[r2SCAN+rVV10] As₂Ba₃InKTe₂ in P2/m: net magnetic moment = 0.00 μB/formula unit
[r2SCAN] vanadium germanide (V₇Ge) in I4/mmm: net magnetic moment = 0.00 μB/formula unit
[r2SCAN] cesium strontium palladium antimonide (CsSrPd₃Sb₃) in C2/m: net magnetic moment = 0.00 μB/formula unit
[r2SCAN+rVV10] sodium nickel aluminum oxide (NaNiAlO₄) in P2/m: net magnetic moment = 0.00 μB/formula unit
[r2SCAN] Zr₃Ir₂Zn intermetallic in Pmma: net magnetic moment = 0.00 μB/formula unit
[r2SCAN] Ba4ZrTi3O12 in I4mm: net magnetic moment = 0.00 μB/formula unit
[r2SCAN+rVV10] EuS₃Te in R3c (remark: the magnetic order is undecided): net magnetic moment = 7.0 μB/formula unit
[r2SCAN+U] vanadium oxide (V₂O₃) in Pbca: net magnetic moment = 0.00 μB/formula unit
[r2SCAN+rVV10] cobalt zinc arsenide (Co₂ZnAs) in Fm3̄m (remark: another spin order may be lower): net magnetic moment = 1.63 μB/formula unit
[r2SCAN] scandium zirconium nitride (ScZrN₂) in P6₃/mmc: net magnetic moment = 0.00 μB/formula unit
[revPBE0] Li2CrOBr5 in Cm (remark: doubtful: it relaxed to a cell whose proportions differ from the given one's by over 8%; another spin order may be lower): net magnetic moment = 1.00 μB/formula unit
[LDA] CsCl-type CoSi in Pm3̄m: net magnetic moment = 0.21 μB/formula unit
[DD-RSH-CAM] indium tin chromium fluoride (InSnCrF₆) in P3 (remark: another spin order may be lower): net magnetic moment = 3.00 μB/formula unit
[PBE] MnNiAl₂ intermetallic in P4/mmm: net magnetic moment = 1.11 μB/formula unit
[r2SCAN] CCaFSc in P2₁/m: net magnetic moment = 0.00 μB/formula unit
[PBE] vanadium aluminum germanide (V₁₂AlGe₃) in Pmmm: net magnetic moment = 0.00 μB/formula unit